Q: What does r2SCAN meta-GGA give for Sc2IrAg (space group Fm-3m, #225)?
A: The cell volume V is 288.4 Å³ and the number of formula units Z is 4.

Task: estimate the PBE0 result for Heusler Co2FeGe (space group Fm-3m).
Answer: volume of the conventional unit cell 186.6 Å³ and number of formula units Z 4

Q: What does r2SCANh give for Ag8InAl6MoF32 (space group P-1)?
A: The cell volume is 593.8 Å³ and the number of atoms in the cell is 48.

Task: estimate the PET-OMat-S (machine-learned potential) result for In2Ga2Al3P7 (space group R3m, #160).
Answer: cell volume V (hexagonal axes) 940.2 Å³ and number of formula units Z 3

Task: estimate the DFT-LDA result for SrGeN2 (space group I-42d, #122).
Answer: volume of the conventional unit cell 219.7 Å³, number of atoms in the cell 16 and volume per atom 13.73 Å³

Q: What does r2SCAN meta-GGA give for SrCa7V8O16 (space group C2, #5)?
A: The conventional cell volume is 745.0 Å³, the number of formula units Z is 2 and the volume per atom is 11.64 Å³.

Q: What does rev-vdW-DF2 give for Mo3SnS8 (space group Pmm2, #25)?
A: The unit cell volume is 229.3 Å³ and the number of atoms in the cell is 12.

Q: What does PET-OMat-S (machine-learned potential) give for CdMnS2 (space group Cm, #8)?
A: The cell volume (Z = 6) is 576.6 Å³.